formula  space group  case  functional  remark  result
CaGe(PO₄)₂  C2/c  holes  r2SCAN + spin-orbit coupling  -  max. power factor/τ (T = 300 K) 9.2 ×10¹⁰ W/(m K² s); max. power factor/τ (T = 600 K) 22 ×10¹⁰ W/(m K² s); max. power factor/τ (T = 900 K) 29 ×10¹⁰ W/(m K² s)
B19 TiPt  Pmma  +3% uniaxial strain along [001]  PET-OMat-S (machine-learned potential)  -  energy difference ΔE with respect to the unstrained lattice 9.556 meV per atom; applied uniaxial stress (σ > 0 for tension) 6.421 GPa
Ti₂Mn₄Al₃  P-3m1  -  SCAN  -  net magnetization 0.33 μ_B/atom
MoB(001) grown on KCl(100), lattice match 2  -  -  r2SCAN+rVV10  this method failed a lab check: work of separation  work of separation W_sep 0.361 J/m2
ZnTiN₂ (zinc titanium nitride)  P2₁  (10-1) slab  r2SCAN+rVV10  -  surface energy per unit area 1.89 J/m2
CdIn₂Te₂Se₂  P1  -  r2SCAN+rVV10  -  computed bandgap energy 1.24 eV
TiMn4Al  F-43m  -  r2SCAN  -  ΔE_f -0.09 eV/atom
Zn5Ir6Al  Immm  +1% uniaxial strain along [100]  r2SCAN  -  unit-cell parameter a 4.282 Å; unit-cell parameter b 5.976 Å; unit-cell edge length c 12.72 Å; calculated density 15.38 g/cm³; average nearest-neighbour interatomic distance 2.586 Å; minimum distance from Ir to its nearest neighbors 2.570 Å
Ta₄CuB  P4/mcc  -  r2SCAN  -  Ta 5d PDOS at E_F (states/eV/Ta atom) 0.61; Cu 3d PDOS at E_F (states/eV/Cu atom) 0.22; B 2p PDOS at E_F (states/eV/B atom) 0.11
CaGaAl  Pnma  -  r2SCAN  -  C11 108 GPa; C12 18.5 GPa; C13 34.2 GPa; C22 105 GPa; C23 52.0 GPa; C33 88.8 GPa
Ti₄VZn₅  Pmmm  -  r2SCAN  -  B_0 115 GPa
hexagonal Co(0001) grown on AlSb(111)B, lattice match 2  -  -  r2SCAN+rVV10  this method failed a lab check: work of separation  work of separation W_sep 2.43 J/m2